First-principles data

Task: estimate the PET-MAD-S 1.6 (machine-learned potential) result for In2AlPSb2 (I-4m2).
Answer: volume of the conventional unit cell (Z = 2) 358.4 Å³

Q: What does DFT (PBEsol) give for magnesium silicon nitride (R-3m)?
A: The volume of the conventional unit cell (hexagonal axes) is 101.2 Å³ and the number of formula units Z is 3.

Task: estimate the Stillinger-Weber (force field) result for HgZnSSe (R3m).
Answer: volume of the conventional unit cell (hexagonal axes) 288.1 Å³ and number of formula units Z 3

Task: estimate the SevenNet-0 (machine-learned potential) result for La3AlO6 (P3m1).
Answer: volume of the conventional unit cell (10 atoms) 148.2 Å³

Task: estimate the PBE+U result for BaCuV$_{2}$F$_{11}$ (I4/m).
Answer: volume of the conventional unit cell 733.8 Å³ and number of atoms in the cell 60

Q: What does DFT (PBEsol) give for SrGaGeH (P3m1)?
A: The volume of the conventional unit cell (4 atoms) is 76.65 Å³.

Q: What does DFT (PBEsol) give for Zn3Sb2 (Pn-3m)?
A: The volume of the conventional unit cell is 241.9 Å³ and the number of formula units Z is 2.

Task: estimate the hybrid DFT (HSE06) result for InAlS$_{3}$ (Cmc2$_{1}$).
Answer: volume of the conventional unit cell 486.4 Å³ and number of formula units Z 4

Q: What does PET-MAD-S 1.6 (machine-learned potential) give for Ga$_{4}$NSb$_{3}$ (Pmm2)?
A: The volume of the conventional unit cell is 188.8 Å³, the number of formula units Z is 1 and the volume per atom is 23.60 Å³.

Q: What does DFT (PBEsol) give for In$_{2}$Ga$_{6}$AsP$_{3}$Sb$_{4}$ (Fmm2)?
A: The volume of the conventional unit cell is 1655 Å³, the number of atoms in the cell is 64 and the volume per atom is 25.86 Å³.

Task: estimate the hybrid DFT (HSE06) result for Y$_{3}$IrO$_{6}$ (R-3).
Answer: volume of the conventional unit cell (hexagonal axes) 819.0 Å³ and number of atoms in the cell 60

Task: estimate the r2SCAN+rVV10 result for calcium hydride iodide (P4/nmm).
Answer: volume of the conventional unit cell (6 atoms) 140.5 Å³

Q: What does hybrid DFT (HSE06) give for Be2SiO4 (Pmn21)?
A: The volume of the conventional unit cell (14 atoms) is 122.4 Å³.

Task: estimate the r2SCAN+rVV10 result for ZrMnAl (Amm2).
Answer: volume of the conventional unit cell 411.1 Å³, number of formula units Z 8 and volume per atom 17.13 Å³

Task: estimate the DFT-LDA result for sodium germanate (Cmc2$_{1}$).
Answer: volume of the conventional unit cell 318.2 Å³, number of formula units Z 4 and volume per atom 13.26 Å³

Task: estimate the r2SCAN+rVV10 result for PbZnO$_{2}$ (P4mm).
Answer: volume of the conventional unit cell (12 atoms) 205.9 Å³

Task: estimate the r2SCAN+U result for RhVOF$_{4}$ (P-1).
Answer: volume of the conventional unit cell (Z = 8) 655.2 Å³ and volume per atom 11.70 Å³

Q: What does PET-OMat-S (machine-learned potential) give for Sc7InN8 (R-3m)?
A: The volume of the conventional unit cell (hexagonal axes) is 562.3 Å³ and the number of atoms in the cell is 48.

Q: What does PET-MAD-S 1.6 (machine-learned potential) give for GaInNAs (Pmn2$_{1}$)?
A: The volume of the conventional unit cell (Z = 2) is 150.1 Å³ and the volume per atom is 18.76 Å³.

Task: estimate the MACE-MPA-0 (machine-learned potential) result for NiPd$_{7}$Cu$_{2}$ (Amm2).
Answer: volume of the conventional unit cell 288.1 Å³ and number of atoms in the cell 20

Task: estimate the PET-OMAD-S+D3(BJ) (machine-learned potential) result for Li$_{8}$ZrSnO$_{8}$ (Amm2).
Answer: volume of the conventional unit cell 360.9 Å³, number of atoms in the cell 36 and volume per atom 10.03 Å³

Q: What does DFT (r2SCAN) give for AuAg$_{3}$ (Cmcm)?
A: The volume of the conventional unit cell is 278.7 Å³ and the number of atoms in the cell is 16.

Q: What does DFT (r2SCAN) give for Li3Be2In2F13 (P312)?
A: The volume of the conventional unit cell (20 atoms) is 262.8 Å³ and the volume per atom is 13.14 Å³.

Q: What does DFT (r2SCAN) give for Hg$_{2}$SSe (P6$_{3}$mc)?
A: The volume of the conventional unit cell is 224.4 Å³ and the number of formula units Z is 2.

Task: estimate the DFT-LDA result for NbMoSSe$_{3}$ (P3m1).
Answer: volume of the conventional unit cell 116.2 Å³ and number of atoms in the cell 6

Task: estimate the DFT (r2SCAN) result for Ba$_{3}$Be$_{4}$Si$_{4}$B$_{4}$O$_{21}$ (Pc).
Answer: volume of the conventional unit cell (72 atoms) 744.5 Å³

Task: estimate the DFT (r2SCAN) result for SrYGa$_{3}$O$_{7}$ (Cmm2).
Answer: volume of the conventional unit cell (48 atoms) 659.0 Å³ and volume per atom 13.73 Å³

Q: What does DFT (r2SCAN) give for CoPd$_{5}$Si$_{3}$ (Amm2)?
A: The volume of the conventional unit cell (Z = 2) is 249.3 Å³ and the volume per atom is 13.85 Å³.

Q: What does DFT (r2SCAN) give for Li2ZnO2 (Fdd2)?
A: The volume of the conventional unit cell (40 atoms) is 389.6 Å³.

Q: What does AM05 give for B2 cobalt aluminide?
A: The volume of the conventional unit cell (Z = 1) is 22.48 Å³.

Q: What does DFT (r2SCAN) give for CaPu$_{2}$O$_{6}$ (C2/c)?
A: The volume of the conventional unit cell is 456.8 Å³ and the number of formula units Z is 4.

Task: estimate the RPBE result for SrTiO3 (Amm2).
Answer: volume of the conventional unit cell 127.1 Å³, number of formula units Z 2 and volume per atom 12.71 Å³